According to r2SCAN, Y6FeSi2S14 [P3] has a V_zz(Fe) of 14.9 ×10²¹ V/m² and a Fe-site field-gradient asymmetry parameter of 0.12.